{"formula": "Cu6CrO8", "sg": "Pm-3", "xc": "r²SCAN+U", "heat capacity at 50 K and constant volume [J/(mol K)]": 34, "heat capacity at 100 K and constant volume [J/(mol K)]": 112, "heat capacity at 200 K and constant volume [J/(mol K)]": 230, "heat capacity at 298 K and constant volume [J/(mol K)]": 290, "heat capacity at 600 K and constant volume [J/(mol K)]": 350, "heat capacity at 1000 K and constant volume [J/(mol K)]": 364}
{"formula": "Lu2O2(O2)", "sg": "C2/m", "xc": "DFT (r2SCAN)", "heat capacity at 50 K and constant volume [J/(mol K)]": 19.2, "heat capacity at 100 K and constant volume [J/(mol K)]": 48.6, "heat capacity at 200 K and constant volume [J/(mol K)]": 94.2, "heat capacity at 298 K and constant volume [J/(mol K)]": 117.0, "heat capacity at 600 K and constant volume [J/(mol K)]": 139.2, "heat capacity at 1000 K and constant volume [J/(mol K)]": 145.8}
{"formula": "SrCaGa4O8", "sg": "Imm2", "xc": "DFT (r2SCAN)", "heat capacity at 50 K and constant volume [J/(mol K)]": 55, "heat capacity at 100 K and constant volume [J/(mol K)]": 127, "heat capacity at 200 K and constant volume [J/(mol K)]": 217, "heat capacity at 298 K and constant volume [J/(mol K)]": 267, "heat capacity at 600 K and constant volume [J/(mol K)]": 323, "heat capacity at 1000 K and constant volume [J/(mol K)]": 339}
{"formula": "La2MgMnO6", "sg": "R-3", "xc": "r²SCAN+U", "heat capacity at 50 K and constant volume [J/(mol K)]": 32, "heat capacity at 100 K and constant volume [J/(mol K)]": 80, "heat capacity at 200 K and constant volume [J/(mol K)]": 155, "heat capacity at 298 K and constant volume [J/(mol K)]": 194, "heat capacity at 600 K and constant volume [J/(mol K)]": 233, "heat capacity at 1000 K and constant volume [J/(mol K)]": 243}